Simulation summary

Cu2HgIn2S5 in Cm, no. 8, La_Hg center, in the growth regime where the defect forms most readily by r²SCAN with HSE06 band edges => formation energy at the VBM for charge state +1 1.10 eV, formation energy at the VBM for charge state 0 1.83 eV
C16H16N2 in Cc, no. 9 by r²SCAN+rVV10 => mean Bader charge on carbon atoms 0.06 e, mean Bader charge on hydrogen atoms 0.05 e, mean Bader charge on nitrogen atoms -0.86 e
CaGaAl2 in Pnma by r²SCAN => CIELAB lightness L* 79, CIELAB a* -2, CIELAB b* (+ yellow, − blue) -2, CIELAB chroma 3
Cu2NiO2 in C2/c, no. 15 by r²SCAN+U => ratio of bulk to shear moduli (K/G) 3.54, compressional wave velocity 4.43 km/s, shear wave velocity 2.01 km/s, vm 2.26 km/s, Debye temperature 290 K, minimum lattice thermal conductivity 0.87 W/(m·K)
SnSi4Ge2C in Pm, -1% biaxial strain in the (001) plane by PET-OMAD-S (machine-learned potential) => lowest zone-center optical phonon frequency (negative if imaginary) 63.63 cm^-1
Ba2Ca(BO3)2 in R-3m, no. 166 by r²SCAN shifted to the HSE06 gap => E_onset (direct absorption, α = 1/μm) 6.74 eV, theoretical onset energy in excess of the band gap Eg 0.73 eV, E_onset (direct absorption, α = 10/μm) 7.15 eV, direct absorption coefficient at 589 nm 0.00 per μm, ideal solar conversion efficiency of a 0.5 micron thick PV cell without phonon-assisted absorption 0.0 %
barium titanate in P-3m1, no. 164 by r²SCAN => shear modulus G 78.4 GPa, Young's modulus 200 GPa, Poisson's ratio σ 0.27, density ρ 5.81 g/cm^3, B 148 GPa, universal anisotropy index A^U 0.43; vs experiment: BaTiO3 (P4mm): shear modulus 38 GPa (ceramic, 298 K, about 99% dense, ultrasonic), Young's modulus 110 GPa (ceramic, poled), density 6 g/cm³ (300 K), bulk modulus 162 GPa; BaTiO3 (tetragonal, P4mm): Poisson's ratio 0.332 (polycrystal, 293 K)
Ba5Pd2In in I4/mcm by r²SCAN => magnetization M 0.05 Bohr magnetons per atom